Calculated properties

compound & symmetry & functional & result \\
\hline
RbKTl2Br4 & P2/m & mBEEF & conventional cell volume (8 atoms) 316.8 Å³ \\
CsKH2I4 & I422 & r2SCAN & conventional cell volume (16 atoms) 631.8 Å³ \\
Na4InI5 & Immm & PET-MAD-S 1.6 (machine-learned potential) & conventional cell volume (20 atoms) 697.3 Å³ \\
V6MnFe & I4/mmm & r2SCAN & conventional cell volume (Z = 2) 205.3 Å³ \\
Cu2InGaS4 & I-4 & LDA & conventional cell volume 304.8 Å³; number of formula units Z 2 \\
BaMgFeH6 & F-43m & PBEsol & conventional cell volume (36 atoms) 376.3 Å³ \\
Nb4Mo2Si3Ge & Amm2 & PBEsol & conventional cell volume 305.9 Å³; number of formula units Z 2; volume per atom 15.29 Å³ \\
Fe5Ni3 & R32 & r2SCAN+rVV10 & conventional cell volume (hexagonal axes) 276.6 Å³; number of formula units Z 3 \\